C20H24As2Cl2O4S4 [No. 2]
functional: r2SCAN+rVV10
carbon 2p occupation number per atom: 2.7
mean energy of the filled carbon 2p states measured from the valence band edge: -5.60 eV
hydrogen 1s occupation number per atom: 0.6
mean energy of the filled hydrogen 1s states measured from the valence band edge: -5.81 eV
arsenic 4s occupation number per atom: 1.8
mean energy of the filled arsenic 4s states measured from the valence band edge: -10.43 eV

Br2Pd2Se [No. 141]
functional: r2SCAN+rVV10
palladium 4d occupation number per atom: 9.0
mean energy of the filled palladium 4d states measured from the valence band edge: -2.08 eV
selenium 4p occupation number per atom: 4.3
mean energy of the filled selenium 4p states measured from the valence band edge: -3.23 eV
bromine 4p occupation number per atom: 5.3
mean energy of the filled bromine 4p states measured from the valence band edge: -2.85 eV